Computed values

Compound & Space group & Functional & Energy above hull [meV/atom] & Cohesive energy [eV/atom] & States at Fermi level [per eV per atom] & Unenhanced Sommerfeld coefficient [mJ/(mol K²)] & Density [g/cm³] \\
\hline
Fe3NiRh6 & P21/m & r²SCAN & 69 & 5.21 & 0.80 & 18.9 & 10.63 \\
LaPdGa2Al4 & P4/mmm & r²SCAN & 0.0 & 4.18 & 0.22 & 4.24 & 5.42 \\